Computed values

[DFT (LDA)] AsGa₂In₂P₃ (space group Amm2): unit-cell volume (16 atoms) = 365.3 Å³
[DFT-PBEsol] BaZrO3 (space group I4/mcm): unit-cell volume (20 atoms) = 292.8 Å³